Calculated properties

At the DFT-PBE level, Bi5Sb3Se3Te3 in Cm shows a theoretical energy gap of 0.00 eV.

At the GW (G0W0@PBE) level, antifluorite Rb2S in Fm-3m (at 4 GPa) shows a theoretical energy gap of 3.92 eV.

According to r2SCAN+D4, lithium azide (LiN3) in C2/m has a theoretical energy gap of 4.14 eV.

According to DFT-PBE, GeMoPd in P4/nmm (in the IrPdGe lattice) has a theoretical energy gap of 0.00 eV.

According to HSE06@PBE, Hf3ZrO8 in P-4m2 (+2% biaxial strain in the (100) plane, other dimensions held) has a theoretical energy gap of 6.36 eV.

According to GW (G0W0@PBE), zinc-blende gallium arsenide (ε_biax = -1% in the (001) plane) has a theoretical energy gap of 1.40 eV. Experimentally, unstrained GaAs (sphalerite, F-43m) has a band gap of 1.43 eV (at Γ).

According to DFT-r2SCAN, B2Nb2Ti in P4/mbm has a theoretical energy gap of 0.00 eV.

According to DFT-PBEsol, the (11-20) facet of As4Ga4InSb in R3m (t_film = 4.1 Å) has a theoretical energy gap of 1.37 eV.

At the DFT-HSE06 level, BInNP in P3m1 shows a theoretical energy gap of 0.72 eV.

According to DFT-r2SCAN, As3Fe4GeLi2 in P4mm has a theoretical energy gap of 0.00 eV.

According to DFT-r2SCAN, CaEu2O6W in C2/m has a theoretical energy gap of 0.05 eV.

At the DFT-HSE06 level, HoRbSe2 in R-3m (remark: 4f levels left out) shows a theoretical energy gap of 2.70 eV.